Computed values

Formula & Symmetry & Method & Energy above hull [meV/atom] & Cohesive energy [eV/atom] & States at Fermi level [per eV per atom] & Unenhanced Sommerfeld coefficient [mJ/(mol K²)] & Density [g/cm³] & Formation energy with spin-orbit coupling [eV/atom] \\
\hline
Ta5Cr4Fe & P4/mmm & r2SCAN meta-GGA & 66 & 5.80 & 0.64 & 15.0 & 13.21 & 0.030 \\
Hf$_{4}$Fe$_{3}$Ni & Pmmm, no. 47 & r2SCAN meta-GGA & 71 & 5.71 & 0.48 & 9.12 & 12.47 & -0.210 \\